{"formula": "ClI2Pu", "sg": "Immm", "xc": "r2SCAN+rVV10", "mean Bader charge (Pu) [e]": 1.86, "mean Bader charge (I) [e]": -0.57, "mean Bader charge (Cl) [e]": -0.72}